vdW-DF3-opt2 gives CdSe [No. 136] a unit cell volume (8 atoms) of 240.3 Å³.

SevenNet-l3i5 (machine-learned potential) gives orthorhombic RuB2 a unit cell volume of 54.58 Å³ and a number of formula units Z of 2.

DFT-PBEsol predicts that Pd2GeSi [No. 26] has a unit cell volume of 121.6 Å³ and a number of atoms in the cell of 8.

DFT-PBEsol predicts that CuPt [No. 123] has a unit cell volume of 26.53 Å³ and a number of formula units Z of 1.